Simulation summary

According to DFT (PBEsol), LaN2 (space group Fm-3m) has a volume of the conventional unit cell (Z = 4) of 190.4 Å³ and a volume per atom of 15.86 Å³.

At the r2SCAN+rVV10 level, Tl2PbCuCl6 (space group I4mm) shows a volume of the conventional unit cell (20 atoms) of 538.4 Å³.